ScRhTe [F-43m] / TPSSh / calculated E<sub>g</sub> (direct) 1.009 eV
Cu<sub>4</sub>Zr<sub>2</sub>Te<sub>5</sub>S [Cm], +4.5% biaxial strain in the (001) plane / r2SCAN0 / calculated E<sub>g</sub> (direct) 1.983 eV
Cs4Au2AsSb [Amm2] / hybrid DFT (HSE06) / calculated E<sub>g</sub> (direct) 1.694 eV
Ca<sub>4</sub>P<sub>2</sub>ClBr [P2/m] / hybrid DFT (HSE06) / calculated E<sub>g</sub> (direct) 2.330 eV
chalcopyrite CdSnP<sub>2</sub> [I-42d] / hybrid DFT (HSE06) / calculated E<sub>g</sub> (direct) 1.166 eV [observed: band gap = 1.23 eV (77 K, direct, A transition, photoluminescence)]
cotunnite (PbCl<sub>2</sub>) / evGW@r2SCAN / calculated E<sub>g</sub> (direct) 5.924 eV [observed: band gap = 4.86 eV (orthorhombic, 5 K, from n=1 and n=2 excitons, assumed hydrogenic, exciton series)]
Al<sub>4</sub>PAs<sub>2</sub>Sb [I-4], on the lattice of Ga4PAs2Sb / hybrid DFT (HSE06) / calculated E<sub>g</sub> (direct) 1.740 eV
N2Se3O [Cc] / HSEsol / calculated E<sub>g</sub> (direct) 2.368 eV